crystal & symmetry & method & result \\
\hline
Cu5 O3 Tl1 & P$\bar{3}$m1, No. 164 & r²SCAN+U+rVV10 & calculated density 6.91 g/cm³ \\
Ir1 Ni1 Pt2 & Pmmm, No. 47 & DFT-PBEsol & calculated density 19.39 g/cm³; mean nearest-neighbour distance 2.652 Å; length of lattice vector a 2.716 Å; b lattice parameter 3.778 Å; lattice constant c 5.348 Å; average distance from the Ni site to its 12 nearest neighbors 2.680 Å \\
Sn(OH)Br & C2/m & r²SCAN+rVV10 & calculated density 4.88 g/cm³; decomposition energy (negative if stable) 6 meV/atom; E$_{coh}$ per atom 3.61 eV/atom \\
Al5 In3 O12 & Ia$\bar{3}$d, No. 230 & DFT-r2SCAN & calculated density 5.38 g/cm³; decomposition energy (negative if stable) 49 meV/atom; E$_{coh}$ per atom 5.67 eV/atom \\
Co1 Mn1 N2 Sr1 & R3, No. 146 & DFT-r2SCAN & calculated density 5.40 g/cm³; decomposition energy (negative if stable) 57 meV/atom; E$_{coh}$ per atom 4.48 eV/atom; DOS(E$_F$) 0.39 per eV per atom \\
Mg1 Sn1 Te4 Tl2 & I$\bar{4}$2m, No. 121 & r²SCAN+rVV10 & calculated density 6.76 g/cm³; decomposition energy (negative if stable) -12 meV/atom; E$_{coh}$ per atom 3.01 eV/atom \\
Ag1 Ba2 Ge2 O12 Sc2 V1 & I4$_1$/acd, No. 142 & DFT-r2SCAN & calculated density 5.13 g/cm³; decomposition energy (negative if stable) 87 meV/atom; E$_{coh}$ per atom 5.73 eV/atom \\
Se1 Te1 Zn2 & P$\bar{4}$m2, No. 115 & DFT-r2SCAN & calculated density 5.474 g/cm³; mean nearest-neighbour distance 2.522 Å; mean separation ⟨d⟩ between tellurium and its 4 closest neighbors 2.615 Å; mean separation ⟨d⟩ between selenium and its 4 closest neighbors 2.492 Å \\